{"formula": "CsRb(NO3)2", "sg": "C2/c, #15", "xc": "r²SCAN", "cell volume V [Å³]": 796.0, "number of formula units Z": 4}
{"formula": "MgAu3In5", "sg": "C2/c, #15", "xc": "r²SCAN", "cell volume V (Z = 4) [Å³]": 832.7}
{"formula": "Sr2MgO2Cl2", "sg": "I4/mmm, #139", "xc": "r²SCAN+rVV10", "cell volume V [Å³]": 247.5, "number of atoms in the cell": 14}
{"formula": "BaMgGe", "sg": "P4/nmm, #129", "xc": "r²SCAN", "cell volume V [Å³]": 172.5, "number of formula units Z": 2}
{"formula": "LaPt2Zn2", "sg": "P4/mmm, #123", "xc": "vdW-DF3-opt2", "cell volume V (Z = 1) [Å³]": 97.23}
{"formula": "TaMo2", "sg": "Fmmm, #69", "xc": "EAM (force field)", "cell volume V (Z = 4) [Å³]": 195.3}
{"formula": "Ge2TeSe6", "sg": "C2/m", "xc": "r²SCAN+rVV10", "cell volume V [Å³]": 443.4, "number of atoms in the cell": 18}
{"formula": "Rb8Hg2Al5VTe16", "sg": "P-42m, #111", "xc": "r²SCAN+rVV10", "cell volume V [Å³]": 1092, "number of atoms in the cell": 32}